Calculated properties

Calculations on cubic Laves phase CaPt2 with PBEsol yield a volume of the unit cell (24 atoms) of 439.5 Å³.
With PBEsol, we obtain for orthorhombic KO2Cl in #63 a unit cell volume of 285.6 Å³ and a number of atoms in the cell of 16.
Calculations on NbHfC in P3m1 with r²SCAN yield a volume of the conventional unit cell of 45.19 Å³ and a number of atoms in the cell of 3.
With r²SCAN, we obtain for monoclinic MgCd3Te4 in #8 a volume of the unit cell of 558.6 Å³ and a number of formula units Z of 2.
With r²SCAN, we obtain for trigonal LiHgAl3Si3O12 in #147 a conventional cell volume of 502.4 Å³ and a number of formula units Z of 2.
Calculations on CaMgSi2As4 in I-4 with r²SCAN yield a cell volume V of 383.5 Å³, a number of atoms in the cell of 16 and a volume per atom of 23.97 Å³.
With r²SCAN, we obtain for Lu15Bi16TaO48 in R3 a unit cell volume (hexagonal axes, Z = 3) of 3638 Å³.
With r²SCAN, we obtain for tetragonal Ta2ZnGa2Al3 in #115 a unit cell volume of 124.4 Å³ and a number of formula units Z of 1.
With PBEsol, at 300 K with vibrations, on the crystal relaxed again in that, we obtain for Ca3Al2Si3O12 garnet a unit cell volume of 1680 Å³, a number of atoms in the cell of 160 and a volume per atom of 10.50 Å³.
Calculations on tetragonal Hf2Cd in #139 with PET-OMAD-S (machine-learned potential) yield a unit cell volume of 125.7 Å³ and a number of formula units Z of 2.
Calculations on Y6WO12 in R-3 with r2SCAN+rVV10 yield a unit cell volume (hexagonal axes) of 763.0 Å³ and a number of atoms in the cell of 57.
Calculations on trigonal barium disilicide with r²SCAN yield a unit cell volume of 76.62 Å³, a number of atoms in the cell of 3 and a volume per atom of 25.54 Å³.